{"formula": "InAuLi2", "sg": "#216", "xc": "DFT-r2SCAN", "per-atom electron population of the occupied Au(5d) states": 9.7, "gold 5d band centre (filled states only, Fermi level at zero) [eV]": -4.78, "per-atom electron population of the occupied In(5s) states": 1.4, "indium 5s band centre (filled states only, Fermi level at zero) [eV]": -5.76, "per-atom electron population of the occupied In(5p) states": 2.8, "indium 5p band centre (filled states only, Fermi level at zero) [eV]": -2.40}
{"formula": "NaLiTi3C3N8", "sg": "#8", "case": "double counting: fixed, bands: r2scan, kelvin: 600", "xc": "r2SCAN+DMFT at 600 K with a fixed double counting, paramagnetic", "DMFT gap in the paramagnetic phase [eV]": 0.0, "largest dynamically screened local magnetic moment along a single axis in the paramagnetic phase (DMFT) [μB]": 0.64, "max. local √⟨m_z²⟩ (DMFT) [μB]": 1.43}
{"formula": "WO3", "sg": "#113", "case": "biaxially strained by -0.75% in the (100) plane", "xc": "DFT-r2SCAN", "lowest optical phonon frequency at Γ (imaginary shown as negative) [1/cm]": 65.07}
{"formula": "PaPtMnO6", "sg": "#15", "case": "600 K", "xc": "DFT-r2SCAN", "lattice contribution to the thermal conductivity [W/(m K)]": 2.7, "isotopically pure lattice thermal conductivity [W/(m K)]": 2.7, "lattice thermal conductivity at a grain size of 100 nm [W/(m K)]": 2.3, "phonon thermal diffusivity Dph [mm²/s]": 0.85, "CV [MJ/(m³ K)]": 3.23, "heat-capacity-weighted anharmonic phonon linewidth as a percentage of frequency": 2.9}